DFT results

Task: estimate the MS-PBEl result for BiLiMg (#166).
Answer: effective mass of electrons 0.06 m₀

Q: What does r2SCAN+rVV10 give for C<sub>12</sub>H<sub>9</sub>Br<sub>3</sub>N<sub>2</sub>Zn (#2)?
A: The effective mass of electrons is 5.20 m₀.

Task: estimate the r²SCAN result for Al<sub>5</sub>As<sub>4</sub>Sb (#44).
Answer: effective mass of electrons 0.32 m₀

Task: estimate the r2SCAN+rVV10 result for Ba<sub>2</sub>BrCl<sub>3</sub> (#115).
Answer: effective mass of electrons 0.96 m₀

Q: What does GGA-PBEsol give for MgPb<sub>2</sub>S<sub>6</sub>Sn<sub>3</sub> (#12) (remark: doubtful: the gap is so narrow that the bands may be inverted)?
A: The effective mass of electrons is 0.14 m₀.

Task: estimate the rev-vdW-DF2 result for C<sub>6</sub>NH<sub>6</sub>Br<sub>3</sub> (#11) (-3% biaxial strain parallel to (001), zero out-of-plane strain) (remark: doubtful).
Answer: effective mass of electrons 1.88 m₀

Q: What does r2SCAN+rVV10 give for AuCs<sub>3</sub>FH (#11)?
A: The effective mass of electrons is 0.61 m₀.

Q: What does r²SCAN give for BaCuF<sub>7</sub>Zn (#14)?
A: The effective mass of electrons is 25.00 m₀.

Task: estimate the r2SCAN+rVV10 result for Br<sub>2</sub>ISr (#12).
Answer: effective mass of electrons 8.30 m₀

Task: estimate the r²SCAN result for CaGa<sub>3</sub>LaOS<sub>6</sub> (#4).
Answer: effective mass of electrons 0.92 m₀

Q: What does sX-LDA give for Cu3TeS3F (R3m) (remark: doubtful)?
A: The effective mass of electrons is 0.36 m₀.

Task: estimate the SCAN result for SrSnZr2O6 (R3).
Answer: effective mass of electrons 2.14 m₀

Task: estimate the r2SCAN+rVV10 result for HgAuF5 (P-1).
Answer: effective mass of electrons 0.47 m₀

Task: estimate the r²SCAN result for F<sub>5</sub>KNaNbO (#129).
Answer: effective mass of electrons 17.00 m₀

Task: estimate the LMBJ result for AlNaS<sub>2</sub> (#164).
Answer: effective mass of electrons 0.55 m₀

Q: What does GGA-PBEsol give for GeNO<sub>2</sub>Sc (#74)?
A: The effective mass of electrons is 0.93 m₀.

Q: What does SOGGA give for CsTlLi2Br4 (I-42m)?
A: The effective mass of electrons is 0.52 m₀.

Q: What does r²SCAN give for K<sub>2</sub>O<sub>12</sub>RuW<sub>3</sub> (#166)?
A: The effective mass of electrons is 1.90 m₀.

Task: estimate the r2SCAN+rVV10 result for Br<sub>2</sub>Gd<sub>2</sub>Ge (#164).
Answer: effective mass of electrons 0.39 m₀

Task: estimate the r2SCAN+rVV10 result for Fr2LiAs (Cmcm).
Answer: effective mass of electrons 0.16 m₀

Task: estimate the GGA-PBEsol result for Ag2TaPO6 (P-1).
Answer: effective mass of electrons 0.63 m₀

Q: What does r2SCAN+rVV10 give for Bi<sub>3</sub>LaTe<sub>6</sub> (#11)?
A: The effective mass of electrons is 0.56 m₀.

Task: estimate the r²SCAN result for As<sub>7</sub>Ga<sub>8</sub>P (#216).
Answer: effective mass of electrons 0.07 m₀

Q: What does r2SCAN+rVV10 give for Br<sub>12</sub>Cd<sub>5</sub>Zn (#12)?
A: The effective mass of electrons is 0.29 m₀.

Q: What does r2SCAN+rVV10 give for NaBaGaSe3 (Pnma)?
A: The effective mass of electrons is 0.62 m₀.

Q: What does r2SCAN+U give for Li<sub>2</sub>O<sub>12</sub>P<sub>3</sub>Ti<sub>2</sub> (#60)?
A: The effective mass of electrons is 13.00 m₀.

Task: estimate the r2SCAN+U+rVV10 result for Br<sub>9</sub>CaK<sub>3</sub>Mn<sub>2</sub> (#164).
Answer: effective mass of electrons 1.30 m₀

Q: What does r2SCAN+rVV10 give for P<sub>3</sub>SbSr<sub>6</sub> (#11)?
A: The effective mass of electrons is 0.46 m₀.

Task: estimate the r²SCAN result for CdZn5S6 (R3) (+1.5% uniaxial strain along [11-20]).
Answer: effective mass of electrons 0.19 m₀

Q: What does r²SCAN give for F<sub>3</sub>K<sub>2</sub>NbO<sub>2</sub> (#62)?
A: The effective mass of electrons is 1.50 m₀.

Q: What does r2SCAN+rVV10 give for GeMgTe<sub>2</sub> (#166)?
A: The effective mass of electrons is 0.21 m₀.

Q: What does r2SCAN+rVV10 give for C<sub>13</sub>H<sub>11</sub>Cl<sub>2</sub>N<sub>3</sub>O<sub>3</sub> (#4)?
A: The effective mass of electrons is 8.10 m₀.